Computed values

Calculations on BaCu₂GaS₄ (space group I4̄2m) with r2SCAN meta-GGA yield a unit cell volume of 338.4 Å³, a number of atoms in the cell of 16 and a volume per atom of 21.15 Å³.

With PBEsol+D3(BJ), we obtain for BaBiSbB₂O₇ (space group R3) a unit cell volume (hexagonal axes) of 495.5 Å³ and a number of formula units Z of 3.

With r2SCAN+U+rVV10, we obtain for MoCl₄ (space group P3̄1m) a unit cell volume (30 atoms) of 754.8 Å³.

With r2SCAN meta-GGA, we obtain for GdNbO4 (space group I41/a) a unit cell volume (24 atoms) of 307.0 Å³.